TiSe2 (Pbcn) by r²SCAN => volume of the conventional unit cell 265.3 Å³, number of atoms in the cell 12
K2Y5Bi4Se2 (R-3m) by r2SCAN+rVV10 => volume of the conventional unit cell (hexagonal axes, Z = 3) 1307 Å³
Cd3SiTe (Pmmm) by MACE-MPA-0 (machine-learned potential) (remark: doubtful: it relaxed to a cell whose proportions differ from the given one's by over 8%) => volume of the conventional unit cell (Z = 1) 131.1 Å³
LaMnGa2 (P4/mmm) by PBEsol => volume of the conventional unit cell 75.50 Å³, number of atoms in the cell 4
hexagonal perovskite Ba3MgSb2O9 by r²SCAN => volume of the conventional unit cell 429.9 Å³, number of formula units Z 2
Nb2O5 (P42/m) by r²SCAN => volume of the conventional unit cell 190.0 Å³, number of formula units Z 2, volume per atom 13.57 Å³
ScOBr (Pmmn) by HSE06+D3 => volume of the conventional unit cell 117.6 Å³, number of formula units Z 2, volume per atom 19.60 Å³
Sc4CuSb4 (P-43m) by r²SCAN => volume of the conventional unit cell (Z = 1) 214.0 Å³, volume per atom 23.78 Å³
Ga32BiAs8P23 (P-42m) by r2SCANh => volume of the conventional unit cell (64 atoms) 1346 Å³
La5NiGa2 (Fmmm) by r²SCAN => volume of the conventional unit cell 1817 Å³, number of atoms in the cell 64
Fe2SiGe (P4/mmm) by TPSS => volume of the conventional unit cell 44.09 Å³, number of atoms in the cell 4
Na2Co3TaO8 (P1) by PBE+U => volume of the conventional unit cell (Z = 2) 337.1 Å³
Pb4SO3 (Pm) by rVV10 => volume of the conventional unit cell (Z = 1) 183.8 Å³
PbSnSSe (R3m) by HSE06 => volume of the conventional unit cell (hexagonal axes, Z = 6) 646.3 Å³
Ag2CdSiSeTe3 (Cm) by PBEsol => volume of the conventional unit cell 464.1 Å³, number of formula units Z 2, volume per atom 29.01 Å³
MgMnSe2 (P-4m2) by LDA => volume of the conventional unit cell (4 atoms) 97.46 Å³
ZrZnSi (Pnma) by r²SCAN => volume of the conventional unit cell 195.5 Å³, number of formula units Z 4
InCr2VO8 (C2/m) by PBE+U => volume of the conventional unit cell (24 atoms) 385.4 Å³
Be4SeO3 (P-43m) by LDA => volume of the conventional unit cell 71.13 Å³, number of formula units Z 1
Zn4STe3 (Pmm2) by r²SCAN => volume of the conventional unit cell 208.9 Å³, number of formula units Z 1
TiGe (P21/m) by HSE12s => volume of the conventional unit cell (4 atoms) 62.76 Å³
CsPbBr2Cl (Cmc21) by r²SCAN => volume of the conventional unit cell (Z = 4) 741.8 Å³
CrTa4NbC6 (P2/m) by HISS => volume of the conventional unit cell 128.7 Å³, number of atoms in the cell 12
InGaSb2 (Ima2) by PET-MAD-S 1.6 (machine-learned potential) => volume of the conventional unit cell 1023 Å³, number of formula units Z 8, volume per atom 31.97 Å³
Na3LuCl6 (P21/c) by HSE06 => volume of the conventional unit cell (Z = 2) 505.4 Å³, volume per atom 25.27 Å³
AlB2-type MgB2 by r²SCAN => volume of the conventional unit cell 28.65 Å³, number of formula units Z 1, volume per atom 9.550 Å³
ZrTiB2 (Amm2) by r²SCAN => volume of the conventional unit cell 97.04 Å³, number of atoms in the cell 8
Sr2Bi2O7 (Imma) by r²SCAN => volume of the conventional unit cell 666.6 Å³, number of atoms in the cell 44
ZrSn5Ga2O2 (Amm2) by HSE06 => volume of the conventional unit cell (20 atoms) 412.8 Å³
Sn3Si7 (I-4m2) by GFN1-xTB (tight binding) => volume of the conventional unit cell 499.0 Å³, number of formula units Z 2
Al4SbAs3 (P-43m) by TPSS => volume of the conventional unit cell 198.6 Å³, number of atoms in the cell 8
ZnSnPBi (Pmm2) by PBEsol => volume of the conventional unit cell 113.6 Å³, number of formula units Z 1